First-principles data

Crystal & Symmetry & Theory & Remark & Result \\
\hline
rubidium bismuth tungsten oxide (RbBiW$_2$O$_8$) & C2/c & r²SCAN+rVV10 & - & unit cell volume 659.5 Å³; number of formula units Z 4 \\
Hg$_2$Cd$_3$S$_4$Te & R3m & SevenNet-0 (machine-learned potential) & - & unit cell volume (hexagonal axes) 848.9 Å³; number of formula units Z 3 \\
Cs3NaCu2Te2S & Cmcm & r²SCANh & - & unit cell volume (Z = 4) 1544 Å³ \\
Al$_3$BSb$_2$As$_2$ & Pmm2 & SevenNet-0 (machine-learned potential) & - & unit cell volume 186.8 Å³; number of formula units Z 1 \\
cobalt nickel silicide (CoNi$_3$Si$_8$) & Pmmm & DFT-r2SCAN & - & unit cell volume (Z = 1) 152.8 Å³ \\
cesium niobium fluoride (CsNbF$_6$) & R$\bar{3}$m & SCAN+rVV10 & - & unit cell volume (hexagonal axes, 24 atoms) 427.0 Å³; volume per atom 17.79 Å³ \\
SrPb4Se2S3 & Immm & r²SCAN+rVV10+SOC & - & unit cell volume 549.9 Å³; number of atoms in the cell 20 \\
WMoPd$_4$ intermetallic & P4/mmm & DFT (LDA) & - & unit cell volume 86.33 Å³; number of formula units Z 1 \\
zirconium chromium nitride (Zr$_4$CrN$_5$) & R$\bar{3}$m & BEEF-vdW & - & unit cell volume (hexagonal axes) 344.9 Å³; number of atoms in the cell 30; volume per atom 11.50 Å³ \\
lanthanum magnesium nitride (La$_2$Mg$_3$N$_4$) & P6$_3$/mmc & DFT-r2SCAN & - & unit cell volume 275.6 Å³; number of formula units Z 2 \\
Mn6Ni2CN & P4/mmm & PET-OMat-S (machine-learned potential) & - & unit cell volume 114.3 Å³; number of atoms in the cell 10 \\
lithium chromium vanadium oxide (Li$_2$CrVO$_4$) & C2/m & r²SCAN+U & - & unit cell volume 141.4 Å³; number of atoms in the cell 16; volume per atom 8.840 Å³ \\
cesium silver gallium telluride (Cs$_4$AgGaTe$_4$) & I222 & DFT-r2SCAN & - & unit cell volume 892.4 Å³; number of formula units Z 2; volume per atom 44.62 Å³ \\
Na$_4$Mg$_2$SeS$_3$ & Fmm2 & SevenNet-l3i5 (machine-learned potential) & - & unit cell volume 1042 Å³; number of atoms in the cell 40; volume per atom 26.05 Å³ \\
GeC$_7$ & Cm & GFN1-xTB (tight binding) & - & unit cell volume (Z = 2) 114.7 Å³; volume per atom 7.167 Å³ \\
RuMn$_2$Al$_3$ intermetallic & P4/mmm & SevenNet-0 (machine-learned potential) & - & unit cell volume 80.91 Å³; number of formula units Z 1; volume per atom 13.48 Å³ \\
barium magnesium oxide (BaMgO$_2$) & P4/mmm & DFT (LDA) & - & unit cell volume 63.79 Å³; number of atoms in the cell 4 \\
LiCd$_2$GaSe$_3$S & Cm & DFT-PBEsol & - & unit cell volume (Z = 2) 396.5 Å³ \\
VMo5Sn2 & P-4m2 & DFT-r2SCAN & - & unit cell volume 130.4 Å³; number of atoms in the cell 8 \\
Cs2WTe4 & P21/m & r²SCAN+rVV10 & - & unit cell volume (Z = 2) 601.7 Å³ \\
Ge7SiO16 & Immm & DFT-HSE06 & - & unit cell volume (48 atoms) 435.8 Å³ \\
yttrium scandium indium nitride (Y$_2$ScInN$_4$) & Pmm2 & DFT-PBEsol & - & unit cell volume 210.6 Å³; number of formula units Z 2; volume per atom 13.16 Å³ \\
Nb₃WCN₂ & Imm2 & DFT-PBEsol & - & unit cell volume 162.2 Å³; number of formula units Z 2; volume per atom 11.58 Å³ \\
ZrTiS3 & R-3 & DFT (LDA) & - & unit cell volume (hexagonal axes) 555.0 Å³; number of formula units Z 6 \\
Ni$_3$AgSn$_2$Bi intermetallic & Cm & MACE-MPA-0 (machine-learned potential) & - & unit cell volume (Z = 2) 258.2 Å³ \\
barium manganese selenide (Ba$_2$MnSe$_4$) & I4/mmm & DFT-r2SCAN & not the ground state & unit cell volume (14 atoms) 399.1 Å³ \\
K$_4$HCl$_2$Br & P2/m & DFT-r2SCAN & - & unit cell volume 248.8 Å³; number of atoms in the cell 8 \\
MgScPt intermetallic & Pnma & DFT-r2SCAN & - & unit cell volume 227.4 Å³; number of formula units Z 4 \\
silver chromium telluride (AgCrTe$_2$) & Cm & MACE-MPA-0 (machine-learned potential) & not the ground state & unit cell volume 214.0 Å³; number of formula units Z 2 \\
rock salt ScS & - & DFT-PBEsol & - & unit cell volume (Z = 4) 136.1 Å³; volume per atom 17.01 Å³ \\
Cr$_3$VO$_7$(OH) & Pm & DFT-r2SCAN & - & unit cell volume (Z = 1) 117.5 Å³; volume per atom 9.040 Å³ \\
YSc2InN4 & P-42m & DFT-PBEsol & - & unit cell volume (8 atoms) 122.8 Å³ \\